First-principles data

| compound | space group | method | remark | result |
|---|---|---|---|---|
| GaLi2K3F9 | P-3m1 | DFT-r2SCAN | - | magnetic moment 0.07 μB per atom |
| CuLaSi2 | Cmcm | DFT-r2SCAN | - | theoretical band gap 0.00 eV |
| Ca5Se4S | Immm | r2SCAN+rVV10 | - | energy above hull 6 meV/atom; cohesive energy 4.86 eV/atom; density 3.62 g/cm³ |
| Ge2Nb2O7 | C2/m | DFT-PBEsol | without LO-TO splitting | highest zone-center phonon 780 cm⁻¹ |
| Ba2Ag6Ga3 | P-62m | DFT-r2SCAN | - | formation energy -0.20 eV per atom |
| CsRb3Th2Te6 | C2/m | r2SCAN+rVV10 | - | quadrupole coupling size (Th) 971 MHz; highest NQR line (Th) 270 MHz |
| Ga5AgSe8 | C2 | DFT-r2SCAN | - | elastic constant (C11) 71.5 GPa; elastic constant (C12) 32.9 GPa; elastic constant (C13) 14.4 GPa; elastic constant (C22) 63.3 GPa; elastic constant (C23) 33.2 GPa; elastic constant (C33) 71.6 GPa |
| HfSn2S3Se3 | R3 | rev-vdW-DF2 | - | formation energy -0.73 eV per atom |